{"formula": "H2S2Sr", "case": "ultrathin sheet, bilayer, parallel stacking, H over S", "xc": "rVV10", "binding energy of the two layers [J/m²]": 0.259}
{"formula": "PSi", "case": "ultrathin sheet, bilayer, parallel stacking, P over Si", "xc": "DFT (LDA)", "binding energy of the two layers [J/m²]": 0.173}